Computed values

Q: What does MACE-MPA-0 (machine-learned potential) give for TiZr4 (R-3m)?
A: The conventional cell volume (hexagonal axes) is 333.5 Å³ and the number of formula units Z is 3.